r2SCAN meta-GGA run on Rb2Li2GeO4 (P-1, No. 2) finished: formation energy per atom = -1.99 eV/atom